Simulation summary

Crystal & Space group & Theory & Calculated band gap of the free-standing monolayer [eV] \\
\hline
NbSeSCl$_{2}$ & Cm & r2SCAN+rVV10 & 1.66 \\